Q: What does r2SCAN give for Ni₄V₂HfAs₄ in Pm?
A: The ΔE_hull is 0.0 meV/atom, the atomization energy per atom is 4.75 eV atom⁻¹, the N(EF) is 0.34 per eV per atom, the bare linear specific-heat coefficient γb is 8.9 mJ/(mol K²), the density ρ is 8.43 g/cm^3 and the DFT+SOC formation energy is -0.585 eV atom⁻¹.

Q: What does r2SCAN give for Sc4Ni5Al in P4/mmm?
A: The ΔE_hull is 59 meV/atom, the atomization energy per atom is 4.78 eV atom⁻¹, the N(EF) is 0.58 per eV per atom, the bare linear specific-heat coefficient γb is 13.7 mJ/(mol K²) and the density ρ is 5.60 g/cm^3.

Task: estimate the PBEsol+DMFT result for TiV2Mn3 in P4/mmm.
Answer: linear specific heat coefficient γ 19.254 mJ/(mol K²)

Q: What does r2SCAN give for AuCa in Cmcm?
A: The ΔE_hull is 0.0 meV/atom, the atomization energy per atom is 3.60 eV atom⁻¹, the N(EF) is 0.63 per eV per atom, the bare linear specific-heat coefficient γb is 2.96 mJ/(mol K²), the density ρ is 7.81 g/cm^3 and the DFT+SOC formation energy is -0.854 eV atom⁻¹.